| compound | symmetry | theory | result |
|---|---|---|---|
| InTi4N3 | P63/mmc | r2SCAN meta-GGA | field gradient Vzz (In) -20.7 ×10²¹ V/m²; field gradient's asymmetry (In) 0.00; quadrupole coupling size (In) 386 MHz; highest NQR line (In) 64.3 MHz |
| cubic UNi4Zn | F-43m | r2SCAN meta-GGA | mean Bader basin volume (U) 18.3 Å³; mean Bader basin volume (Ni) 12.1 Å³; mean Bader basin volume (Zn) 13.0 Å³ |